Computed values

When Pd1 S1 Sc2 (No. 63) is calculated with r2SCAN, the Vzz at the S nucleus is 1.20 ×10²¹ V/m², the electric field gradient asymmetry η at the sulfur nucleus is 0.65, the S quadrupolar coupling constant CQ (absolute value) is 2.02 MHz and the frequency of the uppermost S NQR line is 1.08 MHz.
When As1 P1 Sc1 Zr1 (No. 123) is calculated with r2SCAN, the Vzz at the Sc nucleus is 0.53 ×10²¹ V/m², the electric field gradient asymmetry η at the scandium nucleus is 0.00, the Sc quadrupolar coupling constant CQ (absolute value) is 2.83 MHz, the frequency of the uppermost Sc NQR line is 0.606 MHz, the Vzz at the As nucleus is -0.10 ×10²¹ V/m² and the electric field gradient asymmetry η at the arsenic nucleus is 0.00.
When SrMg4Au2 (P42/mnm) is calculated with r2SCAN, the Vzz at the Sr nucleus is -1.12 ×10²¹ V/m², the electric field gradient asymmetry η at the strontium nucleus is 0.18, the Sr quadrupolar coupling constant CQ (absolute value) is 8.29 MHz, the frequency of the uppermost Sr NQR line is 1.38 MHz, the Vzz at the Mg nucleus is 1.08 ×10²¹ V/m² and the electric field gradient asymmetry η at the magnesium nucleus is 0.66.
We ran r2SCAN+rVV10 on C12H16Cl3N8Ru (C2/c) and found that its Vzz at the Ru nucleus is -26.8 ×10²¹ V/m², its electric field gradient asymmetry η at the ruthenium nucleus is 0.40, its Ru quadrupolar coupling constant CQ (absolute value) is 298 MHz and its frequency of the uppermost Ru NQR line is 86.6 MHz.
We ran r2SCAN+rVV10 on I4 Ta1 (No. 12) and found that its Vzz at the Ta nucleus is -2.85 ×10²¹ V/m², its electric field gradient asymmetry η at the tantalum nucleus is 0.51, its Ta quadrupolar coupling constant CQ (absolute value) is 218 MHz and its frequency of the uppermost Ta NQR line is 45.5 MHz.
We ran r2SCAN on Bi4 Pt3 Rh1 (No. 10) and found that its Vzz at the Rh nucleus is -3.39 ×10²¹ V/m² and its electric field gradient asymmetry η at the rhodium nucleus is 0.08.
We ran r2SCAN+U on Ca1 Ni2 O14 P4 (No. 1) and found that its Vzz at the Ca nucleus is 5.16 ×10²¹ V/m², its electric field gradient asymmetry η at the calcium nucleus is 0.38, its Ca quadrupolar coupling constant CQ (absolute value) is 5.09 MHz and its frequency of the uppermost Ca NQR line is 1.08 MHz.
When Fe3 Ga16 Sc4 (No. 123) is calculated with r2SCAN, the Vzz at the Sc nucleus is 1.04 ×10²¹ V/m², the electric field gradient asymmetry η at the scandium nucleus is 0.59, the Sc quadrupolar coupling constant CQ (absolute value) is 5.56 MHz and the frequency of the uppermost Sc NQR line is 1.15 MHz.
When Br1 I1 Se1 (No. 8) is calculated with r2SCAN+rVV10, the Vzz at the I nucleus is 140 ×10²¹ V/m², the electric field gradient asymmetry η at the iodine nucleus is 0.07, the I quadrupolar coupling constant CQ (absolute value) is 2332 MHz and the frequency of the uppermost I NQR line is 699 MHz.
We ran r2SCAN on Al3 La2 Mg1 Pt2 (No. 8) and found that its Vzz at the Mg nucleus is 1.51 ×10²¹ V/m², its electric field gradient asymmetry η at the magnesium nucleus is 0.49, its Mg quadrupolar coupling constant CQ (absolute value) is 7.28 MHz and its frequency of the uppermost Mg NQR line is 2.09 MHz.
When Br6 Cs1 P1 Tl2 (No. 160) is calculated with r2SCAN+rVV10, the Vzz at the Cs nucleus is 6.46 ×10²¹ V/m², the electric field gradient asymmetry η at the cesium nucleus is 0.00, the Cs quadrupolar coupling constant CQ (absolute value) is 0.535 MHz, the frequency of the uppermost Cs NQR line is 0.115 MHz, the Vzz at the P nucleus is -1.51 ×10²¹ V/m² and the electric field gradient asymmetry η at the phosphorus nucleus is 0.00.
We ran r2SCAN on La2YSi2 (P4/mbm) and found that its Vzz at the Si nucleus is 1.32 ×10²¹ V/m² and its electric field gradient asymmetry η at the silicon nucleus is 0.87.